First-principles data

Compound & Space group & Functional & Cohesive energy (Ec) [eV/atom] & measured \\
\hline
paratellurite (TeO2) & - & r²SCAN & 3.71 & cohesive energy 3.57 eV per atom (heats of formation) \\
cubic BAs & - & r²SCAN & 4.61 & - \\
KLuW2O8 & No. 15 & r2SCAN+rVV10 & 6.56 & - \\